compound; symmetry; functional; computed V(∂E_g^dir/∂V) [eV]; bulk modulus −V(∂P/∂V) [GPa]
RhP3O9; Cc; r2SCAN; -3.20; 71.5